Crystal	Space group	Theory	Result
CaInF6	Fm-3m	LDA	volume of the unit cell 605.5 Å³; number of atoms in the cell 32
bcc indium metal	-	PBE	unit-cell volume 54.62 Å³; number of atoms in the cell 2
fluorite-type PtGa2	Fm-3m	PBEsol	unit cell volume (12 atoms) 207.7 Å³; volume per atom 17.31 Å³
MgPd5	R32	PET-OMat-S (machine-learned potential)	volume of the conventional unit cell (hexagonal axes) 279.8 Å³; number of formula units Z 3
Ca3ZrO5	Pmc21	r2SCAN	unit cell volume (72 atoms) 973.4 Å³
B3C6P2N	P1	PET-OMAD-S (machine-learned potential)	unit-cell volume (Z = 1) 89.08 Å³
PdNi4Cu4In3	P3m1	PET-OMat-S (machine-learned potential)	unit cell volume 167.7 Å³; number of formula units Z 1
cubic antiperovskite Ba3NAs	-	PET-OMat-S (machine-learned potential)	conventional cell volume 165.2 Å³; number of atoms in the cell 5
Cu2NBr	P-6m2	PBEsol	cell volume V 190.1 Å³; number of atoms in the cell 12
AlLaZnIn2	I4mm	r2SCAN	cell volume (Z = 2) 232.9 Å³; volume per atom 23.29 Å³
ordered Ba2Sb0.5As0.5	P4/mmm	PBEsol	unit cell volume (6 atoms) 247.2 Å³; volume per atom 41.20 Å³
CrB-type ZrPd	-	SCAN	unit cell volume (Z = 4) 150.9 Å³
HfTiN2Cl2	P2_1/m	rev-vdW-DF2	volume of the conventional unit cell 215.5 Å³; number of formula units Z 2; volume per atom 17.95 Å³
NbRhAs	Pnma	r2SCAN	volume of the unit cell (Z = 4) 184.9 Å³
Pb3Sn2S5	C2/m	PBE	unit cell volume 525.1 Å³; number of formula units Z 2
ZrScAg2Ga2	C2/m	r²SCAN+rVV10	unit-cell volume (12 atoms) 218.0 Å³; volume per atom 18.17 Å³